Computed values

With DFT (r2SCAN), we obtain for Ni26Pt5AuGe31B (Pm) a total magnetic moment of 0.00 μB/formula unit.

With r2SCAN+rVV10, we obtain for SnNBr (Pmmn, orthorhombic) a total magnetic moment of 0.00 μB/formula unit.

Calculations on Cu6TiGeTa6O22 (R-3) with r2SCAN+U yield a total magnetic moment of 0.00 μB/formula unit.

Calculations on Cu2ZnSiSe3S (Cm, monoclinic) with DFT (r2SCAN) yield a total magnetic moment of 0.00 μB/formula unit.

With DFT (r2SCAN), we obtain for La5CAs3 (P6_3/mcm, hexagonal) a total magnetic moment of 0.00 μB/formula unit.

With DFT (PBEsol), we obtain for ZnMn3Te4 (R3m, rhombohedral) (remark: not the ground state) a total magnetic moment of 14.86 μB/formula unit.

With DFT (r2SCAN), we obtain for Li2SnTeO6 (R3, rhombohedral) a total magnetic moment of 0.00 μB/formula unit.

Calculations on HfZrC2 (P4/mmm) with DFT (r2SCAN) yield a total magnetic moment of 0.00 μB/formula unit.

Calculations on O1-NiO2 with DFT (r2SCAN) yield a total magnetic moment of 0.00 μB/formula unit.

Calculations on La2Cu(SeO3)4 (P2_1/c, monoclinic) with DFT (r2SCAN) yield a total magnetic moment of 0.00 μB/formula unit.

With DFT (LDA), we obtain for Li2NbOsO6 (R-3, rhombohedral) a total magnetic moment of 0.02 μB/formula unit.

With r2SCAN+rVV10, we obtain for Co2CuAl4 (C2/m, monoclinic) (remark: another spin order may be lower) a total magnetic moment of 2.25 μB/formula unit.